Simulation summary

At the PBEsol+SOC level, cubic Laves phase Mg2Th shows a SC transition temperature (mu star = 0.10) of 0.83 K and a SC transition temperature (mu star = 0.16) of 0.24 K.
According to r2SCAN, zirconium disilicide (ZrSi2) (space group Pnma) has a SC transition temperature (mu star = 0.10) of 0.00 K and a SC transition temperature (mu star = 0.16) of 0.00 K.
At the r2SCAN level, Al3Zr2 (space group Fdd2) shows a SC transition temperature (mu star = 0.10) of 0.17 K and a SC transition temperature (mu star = 0.16) of 0.00 K.
At the r2SCAN level, Sn2Al2Ba3 (space group Immm) shows a SC transition temperature (mu star = 0.10) of 0.00 K and a SC transition temperature (mu star = 0.16) of 0.00 K.
According to r2SCAN, ditantalum nitride (Ta2N) (space group P-31m) has a SC transition temperature (mu star = 0.10) of 0.76 K and a SC transition temperature (mu star = 0.16) of 0.12 K.
At the r2SCAN level, Zn2La (space group Imma) shows a SC transition temperature (mu star = 0.10) of 7.3 K and a SC transition temperature (mu star = 0.16) of 4.9 K.
According to r2SCAN, Pd2YSi (space group Pnma) has a SC transition temperature (mu star = 0.10) of 0.18 K and a SC transition temperature (mu star = 0.16) of 0.00 K.
At the PBEsol+SOC level, CsCl-type GaIr shows a SC transition temperature (mu star = 0.10) of 0.00 K and a SC transition temperature (mu star = 0.16) of 0.00 K.
According to r2SCAN, W3Mo (space group Fm-3m) has a SC transition temperature (mu star = 0.10) of 0.00 K and a SC transition temperature (mu star = 0.16) of 0.00 K.
At the r2SCAN level, Ta5Se2 (space group I4/mmm) shows a SC transition temperature (mu star = 0.10) of 7.0 K and a SC transition temperature (mu star = 0.16) of 4.3 K.
According to r2SCAN, ZnPd6Nb (space group P4/mmm) has a SC transition temperature (mu star = 0.10) of 0.00 K and a SC transition temperature (mu star = 0.16) of 0.00 K.
At the r2SCAN level, palladium silicide (Pd2Si) (space group I4/mmm) shows a SC transition temperature (mu star = 0.10) of 0.00 K and a SC transition temperature (mu star = 0.16) of 0.00 K.
According to r2SCAN, β′-ZnAg has a SC transition temperature (mu star = 0.10) of 0.35 K and a SC transition temperature (mu star = 0.16) of 0.00 K.
According to r2SCAN, L12 Cu3Ag (space group Pm-3m) has a SC transition temperature (mu star = 0.10) of 0.00 K and a SC transition temperature (mu star = 0.16) of 0.00 K.
At the r2SCAN level, NiMo3B3 (space group Cmcm) shows a SC transition temperature (mu star = 0.10) of 0.59 K and a SC transition temperature (mu star = 0.16) of 0.00 K.
At the r2SCAN level, NiCoSi4 (space group R-3m) shows a SC transition temperature (mu star = 0.10) of 0.00 K and a SC transition temperature (mu star = 0.16) of 0.00 K.